First-principles data

compound & symmetry & theory & remark & formation energy [eV per atom] \\
\hline
cadmium technetium bromide (Cd$_2$TcBr$_8$) & #12 & r2SCAN+rVV10 & - & -0.81 \\
AgCuGa4 & P4/mmm & WC & doubtful: it includes the strain energy of another functional's geometry & -0.05 \\